First-principles data

compound	space group	theory	result
Sc2Ni2Pb	Cmmm	r2SCAN meta-GGA	cell volume (Z = 2) 179.3 Å³; volume per atom 17.93 Å³
frohbergite (FeTe₂)	-	PET-OMat-S (machine-learned potential)	cell volume 127.6 Å³; number of atoms in the cell 6; volume per atom 21.26 Å³
Y2CoPt3Ge4	P-4m2	r2SCAN meta-GGA	cell volume 179.2 Å³; number of atoms in the cell 10
YRuO4	Pc	r2SCAN meta-GGA	cell volume (12 atoms) 144.1 Å³
Ta3TiC2Pb2	P3m1	r2SCAN+SOC	cell volume (8 atoms) 128.9 Å³
TaAl	P2₁/m	r2SCAN meta-GGA	cell volume 66.27 Å³; number of formula units Z 2; volume per atom 16.57 Å³
TiCo₂Be	Fm3̄m	DFT (PBE)	cell volume 174.0 Å³; number of atoms in the cell 16; volume per atom 10.87 Å³
Cs₆SrI₈	R3̄	r2SCAN+rVV10	cell volume (hexagonal axes) 2353 Å³; number of formula units Z 3
Ti₄GaB₂S	P6̄m2	AM05	cell volume 108.8 Å³; number of formula units Z 1
W₂CoB₂	Immm	r2SCAN meta-GGA	cell volume (10 atoms) 101.6 Å³
SrAgAsO₄	Cmcm	HSE06 hybrid DFT	cell volume 429.8 Å³; number of formula units Z 4
Fe₁₁O₁₆	Cm	r2SCAN+U	cell volume (54 atoms) 603.7 Å³
Ga₃Al₂P₄Sb	R3m	MACE-MPA-0 (machine-learned potential)	cell volume (hexagonal axes, 30 atoms) 668.7 Å³
Na₂ZnNb(PO₄)₃	Cc	HSE06 hybrid DFT	cell volume 973.6 Å³; number of formula units Z 4
Sc₄InC₂Sb	P6̄m2	r2SCAN meta-GGA	cell volume (8 atoms) 146.2 Å³
SnZn₄SSe₄	R3m	rev-vdW-DF2	cell volume (hexagonal axes, 30 atoms) 599.2 Å³
V₂TaTiC₄	P2/c	r2SCAN meta-GGA	cell volume (Z = 2) 156.5 Å³
AuScGa₂	Fm3̄m	DFT (PBE)	cell volume 287.0 Å³; number of formula units Z 4
L12 PtCu₃	-	DFT (PBE)	cell volume 51.88 Å³; number of formula units Z 1; volume per atom 12.97 Å³
(Br₅)(AsF₆)	C2/c	r2SCAN+rVV10	cell volume 1182 Å³; number of formula units Z 4; volume per atom 24.63 Å³
Au₂AgPd₂Sn	P4̄m2	DFT (PBEsol)	cell volume 117.1 Å³; number of atoms in the cell 6; volume per atom 19.52 Å³
CoPa2MoO8	I-4	r2SCAN+U	cell volume (24 atoms) 288.2 Å³; volume per atom 12.01 Å³
SrNiSn₂	Cmcm	DFT (PBE)	cell volume 399.5 Å³; number of atoms in the cell 16
Pb₂Zn₂SeTe₃	Pmm2	DFT (PBEsol)	cell volume (8 atoms) 212.9 Å³